DFT (r2SCAN) run on tetragonal Y8Zn in I4/mmm, No. 139 finished: total magnetic moment per formula unit = 0.00 μB
DFT (PBE) run on Ca2SnO4 in Pbam finished: magnetic moment per formula unit = 0.00 μB
DFT (r2SCAN) run on hexagonal CaMn6As4 in P-6m2, No. 187 finished: magnetic moment = 0.00 μB per formula unit
DFT (r2SCAN) run on HfTaMo2 in Fm-3m finished: total spin moment = 0.00 μB/formula unit
revTPSS run on trigonal TiV2Mo6 in P-31m, No. 162 finished: magnetic moment per formula unit = 0.00 μB
r2SCAN+rVV10 run on Na2CaNpTe4 in P2/m finished: magnetic moment = 0.00 μB per formula unit
DFT (PBE) run on cubic Laves phase LuCo2 in Fd-3m, No. 227 finished: total spin moment = 1.94 μB per formula unit
r2SCAN+U run on orthorhombic Fe6OF11 in Amm2, No. 38 finished: net moment per formula unit = 1.00 μB